First-principles data

When B3 Ba6 Bi1 S12 (space group P2₁/c) is calculated with r²SCAN+rVV10, the theoretical bandgap is 2.86 eV.

When CsNiO2 (space group C2/c) is calculated with r²SCAN+U, the theoretical bandgap is 2.03 eV.

We ran HSE06 hybrid DFT on F5 Na1 Ru1 (space group C2/c) and found that its theoretical bandgap is 2.77 eV.

When Cl2 K1 O4 Sb3 (space group Amm2) is calculated with r2SCAN meta-GGA, the theoretical bandgap is 2.42 eV.